| Compound | Space group | Case | Theory | Result |
|---|---|---|---|---|
| monoclinic Na2MgPuCl8 | P2/m | - | r²SCAN+rVV10 shifted to the HSE06 gap | static refractive index n(0) 1.79; high-frequency dielectric constant 3.19; index of refraction at 589 nm 1.91; Δn(λ → ∞) 0.071; birefringence value (Δn) at λ = 589 nm 0.098; direct absorption edge (α = 1 μm⁻¹) 2.25 eV |
| rhombohedral Fe5ZrO8 | R3m | - | DFT-HSE06 | average volume per atom 11.3 Å^3/atom |
| trigonal BaCa2P2 (10-10) | P-3m1 | terminated by half a plane of Ba, with CaP beneath | r²SCAN+rVV10 | filled surface-state position with respect to the VB maximum 0.23 eV; direction-averaged surface stress (tensile positive) -0.1 N/m |
| hexagonal BaMgCu2 | P63/mmc | - | DFT-r2SCAN | free-carrier plasma frequency 4.45 eV; root mean square (RMS) electron velocity on the Fermi surface 5.68 ×10⁵ m/s; ρ_0λ product 15.5 ×10⁻¹⁶ Ω m²; plasma frequency along the direction where it is lowest 3.40 eV; maximum plasma energy ħω_p 4.89 eV; product of bulk resistivity and mean free path (ρ_0λ) along the optimal axis 13.4 ×10⁻¹⁶ Ω m² |